DFT results

## V6PtSi (space group Pm-3)
PET-OMat-S (machine-learned potential) results
unit cell volume (8 atoms): 107.4 Å³

## La3NiRh (space group C2/m)
r2SCAN results
unit-cell volume (20 atoms): 571.4 Å³
volume per atom: 28.57 Å³

## FePt3Pd12 (space group P4/mmm)
EAM (force field) results
unit-cell volume (16 atoms): 231.6 Å³
volume per atom: 14.47 Å³

## LaTh2Ni2 (space group R-3m)
r2SCAN results
volume of the unit cell (hexagonal axes): 401.8 Å³
number of formula units Z: 3

## V(CO3)2 (space group P-1)
r2SCAN+U+rVV10 results
cell volume V (Z = 1): 90.63 Å³

## ReSi (space group Pm-3m)
r2SCAN results
unit cell volume: 26.08 Å³
number of atoms in the cell: 2
volume per atom: 13.04 Å³

## LaY2Sc3O9 (space group Cm)
r2SCAN results
unit-cell volume: 388.4 Å³
number of atoms in the cell: 30

## CaWN2 (space group P63/mmc)
r2SCAN results
cell volume: 179.2 Å³
number of atoms in the cell: 16
volume per atom: 11.20 Å³

## wurtzite CdS (space group P63mc)
PBE results
cell volume V (Z = 2): 104.4 Å³

## Al3PAsSb (space group C2221)
r2SCAN results
volume of the conventional unit cell (Z = 4): 576.1 Å³
volume per atom: 24.01 Å³

## AlPO4 (space group I-4)
MACE-MPA-0 (machine-learned potential) results
conventional cell volume (12 atoms): 196.6 Å³

## Pb2GeCl6 (space group P31m)
r2SCAN+rVV10 results
unit cell volume: 226.3 Å³
number of atoms in the cell: 9